Simulation summary

formula & space group & system & method & remark & surface energy [J/m²] \\
\hline
Cu$_5$Zn$_8$(110) slab & I$\bar{4}$3m, #217 & - & r2SCAN meta-GGA & - & 1.35 \\
Y$_8$Ti(101) slab & I4/mmm, #139 & 8.8 Å film & optPBE-vdW & doubtful: it includes the strain energy of another functional's geometry & 1.08 \\
Ni2Ga & P63/mmc & (21-30) surface, no spin & r2SCAN meta-GGA & - & 1.94 \\
Sc2Nb3Mn9Al & Imma & (110) surface & DFT (PBEsol) & - & 2.89 \\